Calculated properties

crystal & method & volume of the unit cell (Z = 8) [Å³] \\
\hline
MgSc2S4 thiospinel & PET-MAD-S 1.6+D3(BJ) (machine-learned potential) & 1193 \\